DFT results

Al4BaTe7 in No. 31, gap: HSE06, wavelength: 450, thickness: 500 by r2SCAN+rVV10 -> computed Kane energy of the transition across the least direct gap 0.04 eV
BiSBr in No. 62 by r2SCAN+rVV10 -> computed Kane energy of the transition across the least direct gap 0.02 eV, computed height of the onset of absorption above the band gap 0.12 eV